Simulation summary

When Ba₂TiRuO₆ in P4/mmm, #123 is calculated with SevenNet-0 (machine-learned potential), the volume is 13.3 Å³ per atom.